ZrTiO4 (I41md)
functional: PBEsol+U
volume of the conventional unit cell (24 atoms): 278.6 Å³

GaPdLiO4 (Imma)
functional: r2SCAN
volume of the conventional unit cell: 294.8 Å³
number of atoms in the cell: 28

Heusler SnTiNi2
functional: OFR2
volume of the conventional unit cell: 221.0 Å³
number of atoms in the cell: 16
volume per atom: 13.81 Å³

Cd2Mg2S3Se (R3m)
functional: SCAN+rVV10
volume of the conventional unit cell (hexagonal axes): 588.5 Å³
number of formula units Z: 3

rock-salt TaC (Fm-3m)
functional: PBE
volume of the conventional unit cell: 89.85 Å³
number of atoms in the cell: 8

GaZn3IrGd (Cmcm)
functional: r2SCAN+rVV10
volume of the conventional unit cell: 420.2 Å³
number of formula units Z: 4
volume per atom: 17.51 Å³

dipotassium tetrachloroplatinate (P4/mmm)
functional: PBEsol
volume of the conventional unit cell: 199.7 Å³
number of formula units Z: 1
volume per atom: 28.52 Å³

Ag2ZnSiTe4 (I-4)
functional: PET-OMat-S (machine-learned potential)
volume of the conventional unit cell (Z = 2): 491.6 Å³

BeCo2Ti (Fm-3m)
functional: r2SCAN
volume of the conventional unit cell: 170.2 Å³
number of atoms in the cell: 16

columbium carbide (F-43m)
functional: LDA+SOC
volume of the conventional unit cell (8 atoms): 108.8 Å³
volume per atom: 13.59 Å³

In2SrBaP2 (P-3m1)
functional: r2SCAN
volume of the conventional unit cell: 176.7 Å³
number of formula units Z: 1
volume per atom: 29.45 Å³

Cr2CaF10 (C2)
functional: PBE+U
volume of the conventional unit cell: 405.3 Å³
number of formula units Z: 2